Computed values

With vdW-DF2, we obtain for chalcopyrite CuInSe<sub>2</sub> (I-42d, tetragonal) a volume of the conventional unit cell (16 atoms) of 447.5 Å³.
Calculations on Cr<sub>3</sub>Sn (Pm-3n, cubic) with DFT (r2SCAN) yield a volume of the unit cell (8 atoms) of 107.4 Å³ and a volume per atom of 13.42 Å³.
With DFT (PBEsol), we obtain for Ag<sub>2</sub>PbS<sub>3</sub> (Cc, monoclinic) a conventional cell volume of 587.3 Å³ and a number of formula units Z of 4.
Calculations on Hf2Pb (I4/mmm) with PET-OMat-S (machine-learned potential) yield a unit cell volume (Z = 2) of 136.8 Å³.
With r²SCAN+D3(BJ), we obtain for ordered HfSe<sub>1.5</sub>Te<sub>0.5</sub> (P3m1, trigonal) a volume of the conventional unit cell of 159.1 Å³ and a number of atoms in the cell of 6.
Calculations on Fe<sub>3</sub>Co<sub>4</sub>Ni<sub>2</sub>Ge<sub>3</sub> (P-3m1, trigonal) with PET-OMat-S (machine-learned potential) yield a cell volume V of 142.1 Å³ and a number of formula units Z of 1.
Calculations on Sr<sub>2</sub>TiSnO<sub>6</sub> (I4/m, tetragonal) with DFT (PBEsol) yield a unit cell volume (Z = 2) of 249.4 Å³.
With SevenNet-0 (machine-learned potential), we obtain for HfSnSi<sub>2</sub>O<sub>8</sub> (I-4m2, tetragonal) a cell volume of 265.5 Å³ and a number of formula units Z of 2.
Calculations on ZnB4Sb3 (P1) with r²SCAN+rVV10 yield a volume of the conventional unit cell (Z = 9) of 1261 Å³ and a volume per atom of 17.52 Å³.
With DFT (r2SCAN), we obtain for Li<sub>2</sub>PdSb (F-43m, cubic) a unit-cell volume of 255.5 Å³ and a number of formula units Z of 4.
Calculations on MgZnSe2 (Cm) with MACE-MPA-0 (machine-learned potential) yield a cell volume V of 408.2 Å³, a number of atoms in the cell of 16 and a volume per atom of 25.51 Å³.
With r²SCANh, we obtain for tri-alpha-PbO2-type ZnTa<sub>2</sub>O<sub>6</sub> a volume of the unit cell (36 atoms) of 405.0 Å³.
Calculations on Ba<sub>2</sub>SrCaTa<sub>2</sub>O<sub>9</sub> (P-3m1, trigonal) with r²SCAN+D3(BJ) yield a volume of the conventional unit cell (15 atoms) of 214.8 Å³.
Calculations on YTh3N4 (Pm-3m) with DFT (r2SCAN) yield a cell volume V of 133.8 Å³ and a number of formula units Z of 1.
Calculations on Pt<sub>2</sub>CuZn (Pmmm, orthorhombic) with TM yield a unit cell volume (Z = 1) of 54.38 Å³.
Calculations on Y<sub>2</sub>Pt<sub>2</sub>In (P4/mbm, tetragonal) with hybrid DFT (HSE06) yield a cell volume of 219.8 Å³ and a number of atoms in the cell of 10.